Simulation summary

W6CoP2 [P-4m2] | DFT-r2SCAN | unit-cell volume 131.2 Å³ | number of formula units Z 1
TlInCuCl2Br2 [I4mm] | PET-MAD-S 1.6 (machine-learned potential) (remark: doubtful: it relaxed to a cell whose proportions differ from the given one's by over 8%) | unit cell volume (14 atoms) 376.6 Å³